{"formula": "a-Al2O3 with a MoSi metal gate", "xc": "r²SCAN with HSE06 band edges", "remark": "a learned potential made the glass; doubtful", "φ_Bp [eV]": 3.98}
{"formula": "WMoSe4", "sg": "Cmm2", "case": "Se vacancy, site 4e at 0 0.12 0.33", "xc": "DFT-HSE06", "E(0/−) - E_VBM [eV]": 0.89, "E_CBM - E(0/−) [eV]": 0.61}